AlGaAs (Al content 6.25%)/Ge heterostructure, (110) orientation, at the in-plane lattice constant of GaAs
functional: HSE06 + SOC
remark: this method failed a lab check: barrier for electrons
conduction band offset Ec(Ge) − Ec(Al0.0625Ga0.9375As): -0.0378 eV

AlPSb (Sb content 6.25%)/GaP heterostructure, (110) orientation, at the in-plane lattice constant of Al0.875Ga0.125P
functional: HSE06 + SOC
conduction band offset Ec(GaP) − Ec(AlP0.9375Sb0.0625): 0.606 eV
valence band offset Ev(AlP0.9375Sb0.0625) − Ev(GaP): -0.193 eV
calculated band gap Eg of AlP0.9375Sb0.0625: 1.790 eV
calculated band gap Eg of GaP: 2.204 eV

In0.4375Ga0.5625As0.8125P0.1875/MgSe heterostructure, (110) orientation, at the in-plane lattice constant of InP
functional: HSE06 + SOC
remark: this method failed a lab check: barrier for electrons
conduction band offset Ec(MgSe) − Ec(In0.4375Ga0.5625As0.8125P0.1875): 0.967 eV

In0.25Al0.25Ga0.5As/InP on InP(001)
functional: HSE06 + SOC
conduction band offset Ec(InP) − Ec(In0.25Al0.25Ga0.5As): -0.049 eV
valence band offset Ev(In0.25Al0.25Ga0.5As) − Ev(InP): 0.389 eV
calculated band gap Eg of In0.25Al0.25Ga0.5As: 1.044 eV
calculated band gap Eg of InP: 1.384 eV

Al0.25Ga0.75As0.0625P0.625Sb0.3125/In0.3125Al0.6875As0.125P0.875 on GaAs(001)
functional: HSE06 + SOC
conduction band offset Ec(In0.3125Al0.6875As0.125P0.875) − Ec(Al0.25Ga0.75As0.0625P0.625Sb0.3125): -0.258 eV
valence band offset Ev(Al0.25Ga0.75As0.0625P0.625Sb0.3125) − Ev(In0.3125Al0.6875As0.125P0.875): 0.756 eV
calculated band gap Eg of Al0.25Ga0.75As0.0625P0.625Sb0.3125: 1.56 eV
calculated band gap Eg of In0.3125Al0.6875As0.125P0.875: 2.06 eV

HgZnS (Hg content 56.25%)/ZnSSe (Se content 56.25%) heterostructure, (110) orientation, at the in-plane lattice constant of GaAs
functional: HSE06 + SOC
conduction band offset Ec(ZnS0.4375Se0.5625) − Ec(Hg0.5625Zn0.4375S): 1.003 eV
valence band offset Ev(Hg0.5625Zn0.4375S) − Ev(ZnS0.4375Se0.5625): 0.011 eV
calculated band gap Eg of Hg0.5625Zn0.4375S: 1.413 eV
calculated band gap Eg of ZnS0.4375Se0.5625: 2.427 eV